{"formula": "RhSn2", "sg": "I4/mcm", "xc": "r²SCAN", "ρλ along the worst axis [×10⁻¹⁶ Ω m²]": 19.5}
{"formula": "Hf₅Ti", "sg": "No. 44", "xc": "r²SCAN", "ρλ along the worst axis [×10⁻¹⁶ Ω m²]": 20.3, "spin polarisation of the current [%]": -4}
{"formula": "Pd₃Cu₂Ga₄", "sg": "No. 12", "xc": "r²SCAN", "ρλ along the worst axis [×10⁻¹⁶ Ω m²]": 15.8}
{"formula": "Hf₃CoGe₃", "sg": "No. 12", "xc": "r²SCAN", "ρλ along the worst axis [×10⁻¹⁶ Ω m²]": 42.0}
{"formula": "La₂RuCu", "sg": "No. 11", "xc": "r²SCAN", "ρλ along the worst axis [×10⁻¹⁶ Ω m²]": 28.7}
{"formula": "Y3BiSe", "sg": "Pnma", "xc": "r2SCAN+rVV10", "ρλ along the worst axis [×10⁻¹⁶ Ω m²]": 106}
{"formula": "Pd2ZnIn4", "sg": "R-3m", "xc": "r²SCAN", "ρλ along the worst axis [×10⁻¹⁶ Ω m²]": 11.8}
{"formula": "La₂RhPdGe₄", "sg": "No. 38", "xc": "r²SCAN", "ρλ along the worst axis [×10⁻¹⁶ Ω m²]": 43.0}
{"formula": "ordered Sr₀.₇₅Ca₀.₂₅Mg₂", "sg": "No. 160", "xc": "r²SCAN", "ρλ along the worst axis [×10⁻¹⁶ Ω m²]": 16.1}
{"formula": "Nb₁₄IrPd", "sg": "No. 65", "xc": "r²SCAN", "ρλ along the worst axis [×10⁻¹⁶ Ω m²]": 12.2}
{"formula": "Nb₂VMo₈", "sg": "No. 1", "xc": "r²SCAN", "ρλ along the worst axis [×10⁻¹⁶ Ω m²]": 10.0}
{"formula": "YSc5Mg4", "sg": "P4/mmm", "xc": "r²SCAN", "ρλ along the worst axis [×10⁻¹⁶ Ω m²]": 31.9, "spin polarisation of the current [%]": -7}